First-principles data

When MgNa$_2$F$_4$ in C2/m is calculated with rev-vdW-DF2, the unit cell volume is 199.1 Å³, the number of atoms in the cell is 14 and the volume per atom is 14.22 Å³.

When potassium metagallate (KGaO$_2$) in I$\bar{4}$2d is calculated with r²SCAN, the unit cell volume is 240.8 Å³ and the number of atoms in the cell is 16.

When Sn$_3$Ag$_2$Au$_2$ in Amm2 is calculated with GGA-PBEsol, the unit cell volume (14 atoms) is 298.7 Å³.

When BeLiSb in F$\bar{4}$3m is calculated with GGA-PBEsol, the unit cell volume (Z = 4) is 198.4 Å³.

We ran r²SCAN+U on Co$_2$Rb$_2$O$_3$ in Pnma and found that its unit cell volume (Z = 4) is 570.9 Å³.

We ran r²SCAN on Sc$_3$GaN$_3$As in P3m1 and found that its unit cell volume (Z = 1) is 129.9 Å³.

When PtPdGe2 in Pmc21 is calculated with GGA-PBEsol, the unit cell volume is 128.1 Å³, the number of atoms in the cell is 8 and the volume per atom is 16.01 Å³.

We ran PET-OMat-S (machine-learned potential) on Ni$_2$TaZrSi$_4$ in P4mm and found that its unit cell volume is 115.9 Å³ and its number of atoms in the cell is 8.

We ran HSEsol on AlGaCu$_2$Te$_4$ in I$\bar{4}$ and found that its unit cell volume (16 atoms) is 428.0 Å³ and its volume per atom is 26.75 Å³.

We ran r²SCANh on BiAc$_4$O$_4$Br in P4/mmm and found that its unit cell volume is 249.3 Å³ and its number of formula units Z is 1.

When NbZr2Ru4Ge2Si2 in Immm is calculated with HSE, the unit cell volume (Z = 2) is 341.4 Å³.

We ran HSE on Cu5As in Cmmm and found that its unit cell volume is 152.2 Å³, its number of formula units Z is 2 and its volume per atom is 12.69 Å³.

We ran r²SCAN on In5P4Sb in Imm2 and found that its unit cell volume is 548.5 Å³, its number of atoms in the cell is 20 and its volume per atom is 27.42 Å³.

We ran r²SCAN on GeSi$_8$C in Cm and found that its unit cell volume (Z = 2) is 362.3 Å³.

When ZnMg$_4$Te$_5$ in R3m is calculated with HSE, the unit cell volume (hexagonal axes) is 983.5 Å³ and the number of formula units Z is 3.

When B$_2$NP in P3m1 is calculated with PBE+D3(BJ), the unit cell volume (Z = 3) is 117.9 Å³.